Calculated properties

[HSE] tetragonal CrTiN2 (#123) (remark: doubtful: the cell and its end members may not have kept one structure): energy of mixing from TiN and CrN in the Fm-3m structure = -9.298 meV/atom
[BEEF-vdW] trigonal Zn2Au2CaSr (#164), (11-20) facet, thickness t = 6.8 Å (remark: doubtful: it includes the strain energy of another functional's geometry): surface energy = 0.76 J/m²
[HSE] zincblende gallium(III) arsenide, N_i diffusion, 1- charge state: migration barrier (in all three dimensions) = 1.73 eV
[r2SCAN+rVV10] tetragonal Hf3Si (#86), (211) facet: work function = 4.22 eV
[r2SCAN+rVV10] monoclinic NpMnCsS3 (#11): net magnetic moment = 0.00 μB per atom
[r2SCAN+rVV10] beta-calcium diformate: gap slope with pressure = -52.7 meV/GPa, theoretical gap slope with log volume = 1.72 eV, theoretical least direct gap slope with log volume = 1.23 eV, hydrostatic bulk modulus = 32.6 GPa
[r²SCAN] hexagonal Sn2Al3CuLa3 (#189) (remark: metallic, and in good metals electrons carry most of the heat): bulk over shear modulus = 1.98, longitudinal sound speed = 4.29 km/s, transverse sound speed = 2.36 km/s, mean sound speed = 2.63 km/s, Debye temperature = 268 K, minimum lattice thermal conductivity = 0.59 W/(m K)
[HSE] monoclinic TaU3K2O12 (#12): theoretical band gap = 2.91 eV
[r²SCAN] tetragonal Na2RbSbO4 (#121), (100) facet, thickness t = 11.9 Å: surface electron affinity = 3.54 eV
[r2SCAN+rVV10] orthorhombic Bi2InBaCs2 (#26): states at the Fermi level = 0.17 per eV per atom
[r²SCAN] monoclinic ScP2O7 (#4): field gradient Vzz (Sc) = -1.14 ×10²¹ V/m², field gradient's asymmetry (Sc) = 0.90, quadrupole coupling size (Sc) = 6.06 MHz, highest NQR line (Sc) = 1.19 MHz
[r²SCAN] orthorhombic Ge (germanium) (#55): density = 5.077 g/cm³, mean distance to the nearest neighbour = 2.436 Å, lattice constant a = 7.603 Å, lattice constant b = 12.44 Å, lattice constant c = 4.018 Å, mean distance from the Ge site to its 4 nearest neighbours = 2.461 Å [expt.: Ge (Fd-3m): density 5.323 g/cm³ (at STP)]
[TM] tetragonal KHSe (#107): hole mass (harmonic mean over directions) = 0.957 m_e
[HSE] rhombohedral AlGa4P3As2 (#160), at the lattice parameters of In4AlP3As2: theoretical band gap = 0.67 eV
[r2SCAN+rVV10] rhombohedral IrSr3O6 (#148): net magnetic moment = 0.00 μB per atom
[r2SCAN+rVV10 shifted to the HSE06 gap] C18H20Cu2I2N2O4S2 (P-1): refractive index at long wavelengths = 1.94, electronic permittivity = 3.74, refractive index at 589 nm = 1.93, birefringence at long wavelengths = 0.207, birefringence at 589 nm = 0.259, onset of direct absorption at 1 per μm = 1.34 eV
[r2SCAN+rVV10] C11H15CuN3O5 (P-1): electron density of states mass = 16 m_e, effective density of conduction states at 300 K = 1.5e+21 per cm³, distance to the next conduction band of its spin = 0.00 eV, distance to the conduction bottom of the other spin = 0.76 eV, hole mass = 28 m_e, hole density of states mass = 12 m_e
[r2SCAN+rVV10 with HSE06 band edges] monoclinic C18H18Br2N2 (#14), S-on-N substitution (remark: Its formation energy is below zero at every Fermi level, so either the crystal takes up this defect in bulk, or a competing phase that would limit it isn't listed): transition level above valence band (+1/0) = 1.37 eV, transition level below conduction band (+1/0) = 2.78 eV, transition level above valence band (0/-1) = 3.95 eV, transition level below conduction band (0/-1) = 0.21 eV
[r²SCAN] orthorhombic Ir2CoHf3 (#65): nearest neighbours (Hf–Co) = 2.75 Å, nearest neighbours (Hf–Ir) = 2.79 Å
[r2SCAN+rVV10] 1L-BiOI in contact with TaS2: unrelaxed work of separation = 0.253 J/m², spacing = 3.42 Å, work function of the contact = 6.11 eV, change of vacuum level on adding the sheet = -0.149 eV
[r2SCAN+U] trigonal PuCrAcO6 (#163): site moments (Cr) = 2.32 μB, site moments (Pu) = 2.36 μB, site moments (O) = -0.09 μB
[r²SCAN] GdRhTe (F-43m): energy above hull = 0.0 meV/atom, cohesive energy = 5.12 eV/atom, density = 9.19 g/cm³, formation energy with spin-orbit coupling = -1.203 eV/atom
[r²SCAN] orthorhombic Zn3HgS4 (#31) (remark: signs depend on the cell's orientation): ions' part of the Pockels coefficient (r33) = -1.60 pm/V, ions' part of the Pockels coefficient (r13) = 1.09 pm/V, ions' part of the Pockels coefficient (r51) = 0.92 pm/V, ions' part of the Pockels coefficient (r23) = 0.94 pm/V, ions' part of the Pockels coefficient (r42) = 0.83 pm/V
[MS0] tetragonal MgSO4 (magnesium sulphate) (#82): formation energy = -2.09 eV per atom [expt.: MgSO4 (phase not stated): formation enthalpy -1288 kJ/mol (298 K)]
[HSE06+BSE] orthorhombic NbTaAl2O8 (#44): binding energy of the lowest direct exciton = 0.678 eV, refractive index at 589 nm with excitons = 2.204
[r2SCAN+rVV10] orthorhombic Tl2SeS (#69): formation energy = -0.35 eV per atom
[r2SCAN with HSE06 band edges] rhombohedral AlGaO3 (#155), native O interstitial (remark: further charges may be stable): unpaired electrons (charge +1) = 1, unpaired electrons (charge 0) = 0.00, unpaired electrons (charge -2) = 0.00
[r2SCAN with HSE06 band edges] Sr3WN4 (Pmn21), C on N's site, site 4b at 0.2 0.69 0.55, in the growth that favours it most (remark: further charges may be stable): formation energy with Fermi level in mid gap = 2.10 eV
[r²SCAN] TbNi4P2 (P42/mnm): mean Bader charge (Tb) = 1.61 e, mean Bader charge (Ni) = 0.00 e, mean Bader charge (P) = -0.81 e
[r2SCAN+rVV10] Ga2SiTe (I-42d), neutral Te vacancy, Te-rich: formation energy = 3.38 eV
[r2SCAN+U] MnHf(SO4)3 (R3c): net magnetic moment = 0.00 μB per atom
[mBEEF] rhombohedral ZnSe (zinc(II) selenide) (#160) (remark: doubtful: it includes the strain energy of another functional's geometry): formation energy = -0.74 eV per atom [expt.: ZnSe (F-43m): formation enthalpy -163 kJ/mol, or -0.8447 eV/atom (298 K)]